Computed values

r2SCAN+DMFT at 600 K, paramagnetic gives orthorhombic perovskite CaCrO3 (double counting: following, kelvin: 600) a paramagnet's gap by DMFT of 0.0 eV, a paramagnet's largest lasting local moment along one axis by DMFT of 1.77 μB and a largest instantaneous local moment along one axis by DMFT of 2.27 μB.